Simulation summary

1. Ac4Ir2S in R-3m, no. 166: r2SCAN+rVV10 negative of the ratio of the real to the imaginary part of the permittivity at 633 nm 0.17, solar absorptance αs (opaque) 51 %, VLT (10 nm film) 47 %, width of the hyperbolic frequency range 0.00 eV, mean interband ε″ (800–2500 nm) 35